Computed values

Q: What does r2SCAN+rVV10 give for CdZnTe2 (cadmium zinc telluride) (I-42d, no. 122)?
A: The vibrational entropy (50 K) is 34.0 J/(mol K), the vibrational entropy (100 K) is 78.0 J/(mol K), the vibrational entropy (200 K) is 138.4 J/(mol K), the vibrational entropy (298 K) is 176.4 J/(mol K), the vibrational entropy (600 K) is 244.8 J/(mol K) and the vibrational entropy (1000 K) is 295.6 J/(mol K).

Task: estimate the r2SCAN result for the Ti-Pt-Cu-Ga compound TiPtCuGa (F-43m, no. 216).
Answer: energy above hull 48 meV/atom, cohesive energy 4.91 eV/atom, states at Fermi level 0.30 per eV per atom, unenhanced Sommerfeld coefficient 2.84 mJ/(mol K²), density 10.94 g/cm³ and formation energy with spin-orbit coupling -0.628 eV/atom

Q: What does r2SCAN, harmonic give for zirconium nitride (ZrN) (P6_3/mmc, no. 194)?
A: The vibrational entropy at 298 K by r2SCAN is 35.4 J/(mol K), the highest phonon at Γ without the LO shift by r2SCAN is 582 cm⁻¹, the most imaginary phonon (negative, or 0 if there is none) by r2SCAN is 0 cm⁻¹, the lowest optical phonon at Γ (negative if imaginary) by r2SCAN is 107 cm⁻¹, the mean phonon frequency by r2SCAN is 355 cm⁻¹ and the zero-point energy by r2SCAN is 66.0 meV per atom.
Experiment gives ZrN (Fm-3m) a standard entropy of 9.23 cal/(mol K) (298 K).

Task: estimate the r2SCAN result for CsNdP4O12 (P21).
Answer: vibrational entropy (50 K) 47 J/(mol K), vibrational entropy (100 K) 117 J/(mol K), vibrational entropy (200 K) 245 J/(mol K), vibrational entropy (298 K) 349 J/(mol K), vibrational entropy (600 K) 587 J/(mol K) and vibrational entropy (1000 K) 792 J/(mol K)